Calculated properties

Within r2SCAN+rVV10 with HSE06 band edges, VAg3Se3S in R3m (remark: only lower bounds) is found to have a p-type doping limit above the VBM of -0.26 eV and an n-type doping limit (E_CBM − EF) of 0.80 eV.
Ba2MgSi2O7 in C2/c was studied in r2SCAN with HSE06 band edges (remark: only lower bounds), where its p-type doping limit above the VBM equals 1.33 eV.
Within r2SCAN+rVV10 with HSE06 band edges, C7H10Al3FNO12P3 in P-1 (remark: only lower bounds) is found to have a p-type doping limit above the VBM of 2.72 eV.
Within r2SCAN+rVV10 with HSE06 band edges, ordered AgGa0.5Al0.5Te2 in I-4 is found to have a p-type doping limit above the VBM of -0.24 eV and an n-type doping limit (E_CBM − EF) of 0.79 eV.